DFT-r2SCAN run on rock-salt zirconium nitride finished: unit-cell volume (8 atoms) = 96.46 Å³, volume per atom = 12.06 Å³
SCAN run on ThOs2SiC (Cmcm) finished: unit-cell volume (20 atoms) = 313.8 Å³
DFT-r2SCAN run on GdVO4 (I41/amd) finished: unit-cell volume = 330.0 Å³, number of atoms in the cell = 24, volume per atom = 13.75 Å³
WC run on GaLu2Te (No. 166) finished: cell volume (hexagonal axes) = 297.7 Å³, number of formula units Z = 3
BEEF-vdW run on 1T'-tantalum ditelluride finished: cell volume V = 503.8 Å³, number of formula units Z = 6
DFT-PBEsol run on ZnGeO3 (C2/c) finished: conventional cell volume (40 atoms) = 447.0 Å³
DFT-HSE06 run on BrCl4Cs2GeI (No. 107) finished: unit cell volume (18 atoms) = 635.1 Å³
WC run on cubic sodium sulfide finished: volume of the unit cell = 281.1 Å³, number of formula units Z = 4, volume per atom = 23.43 Å³
DFT-PBE run on Gd2S3-type scandium oxide finished: unit cell volume = 211.4 Å³, number of atoms in the cell = 20
PET-OMat-S+D3(BJ) (machine-learned potential) run on CdO2Zn (No. 115) finished: unit cell volume = 56.88 Å³, number of formula units Z = 1
DFT-r2SCAN run on ordered In0.6Al0.4As (No. 160) finished: unit cell volume (hexagonal axes, 30 atoms) = 784.9 Å³
PET-OMat-S+D3(BJ) (machine-learned potential) run on lithium aluminate (LiAlO2) (No. 122) finished: unit cell volume = 160.6 Å³, number of atoms in the cell = 16